crystal	symmetry	method	result
tetragonal Mn<sub>2</sub>RuRh<sub>9</sub>	P4/mmm, no. 123	r2SCAN meta-GGA	Drude plasma frequency 4.66 eV; RMS Fermi velocity 3.39 ×10⁵ m/s; resistivity–mean free path product (ρλ) 8.30 ×10⁻¹⁶ Ω m²; lowest Drude plasma frequency 3.34 eV; maximum plasma frequency 5.19 eV; ρλ product along the best axis 6.80 ×10⁻¹⁶ Ω m²
monoclinic MnAu<sub>4</sub>Al	C2/m, no. 12	r2SCAN meta-GGA	Drude plasma frequency 5.23 eV; RMS Fermi velocity 8.34 ×10⁵ m/s; resistivity–mean free path product (ρλ) 15.8 ×10⁻¹⁶ Ω m²; lowest Drude plasma frequency 4.38 eV; maximum plasma frequency 5.65 eV; ρλ product along the best axis 13.8 ×10⁻¹⁶ Ω m²
monoclinic CaPd<sub>3</sub>Ge<sub>2</sub>	C2/m, no. 12	r2SCAN meta-GGA	Drude plasma frequency 3.23 eV; RMS Fermi velocity 4.16 ×10⁵ m/s; resistivity–mean free path product (ρλ) 20.9 ×10⁻¹⁶ Ω m²; lowest Drude plasma frequency 2.11 eV; maximum plasma frequency 3.84 eV; ρλ product along the best axis 14.9 ×10⁻¹⁶ Ω m²
hexagonal Ti<sub>5</sub>Ir<sub>3</sub>	P6<sub>3</sub>/mcm, no. 193	r2SCAN meta-GGA	Drude plasma frequency 2.60 eV; RMS Fermi velocity 1.97 ×10⁵ m/s; resistivity–mean free path product (ρλ) 16.4 ×10⁻¹⁶ Ω m²; lowest Drude plasma frequency 1.79 eV; maximum plasma frequency 3.72 eV; ρλ product along the best axis 9.00 ×10⁻¹⁶ Ω m²
tetragonal Ir<sub>3</sub>ZnAl<sub>2</sub>	P4/mmm, no. 123	r2SCAN meta-GGA	Drude plasma frequency 5.84 eV; RMS Fermi velocity 10.4 ×10⁵ m/s; resistivity–mean free path product (ρλ) 15.3 ×10⁻¹⁶ Ω m²; lowest Drude plasma frequency 5.11 eV; maximum plasma frequency 6.17 eV; ρλ product along the best axis 13.7 ×10⁻¹⁶ Ω m²
Ba2ZrIrO6	#225	r2SCAN meta-GGA	Drude plasma frequency 1.98 eV; RMS Fermi velocity 2.43 ×10⁵ m/s; resistivity–mean free path product (ρλ) 31.9 ×10⁻¹⁶ Ω m²; transport spin polarization P<sub>t</sub> -100 %
orthorhombic LaPd<sub>2</sub>Zn	Pnma, no. 62	r2SCAN meta-GGA	Drude plasma frequency 3.33 eV; RMS Fermi velocity 3.94 ×10⁵ m/s; resistivity–mean free path product (ρλ) 20.0 ×10⁻¹⁶ Ω m²; lowest Drude plasma frequency 3.01 eV; maximum plasma frequency 3.68 eV; ρλ product along the best axis 17.3 ×10⁻¹⁶ Ω m²
monoclinic V<sub>6</sub>O<sub>7</sub>F<sub>5</sub>	Pm, no. 6	r2SCAN+U	Drude plasma frequency 0.89 eV; RMS Fermi velocity 1.10 ×10⁵ m/s; resistivity–mean free path product (ρλ) 73.1 ×10⁻¹⁶ Ω m²; lowest Drude plasma frequency 0.55 eV; maximum plasma frequency 1.33 eV; ρλ product along the best axis 36.3 ×10⁻¹⁶ Ω m²